DFT results

Ruddlesden-Popper Fe2Sr3O6 by UppASD on a fit to orders in HSE06 => Néel temperature T_N adopted in atomistic spin dynamics (ASD) 453 K, frequency at the top of the magnon spectrum at 300 K 15.2 THz, spectral width of the highest-frequency magnon peak at 300 K 1.8 THz
Cu3YO4 (Pm-3n) by DFT-r2SCAN => 11 component of the elastic stiffness tensor in Voigt notation 294 GPa, 12 component of the elastic stiffness tensor in Voigt notation 120 GPa, 44 component of the elastic stiffness tensor in Voigt notation 36.7 GPa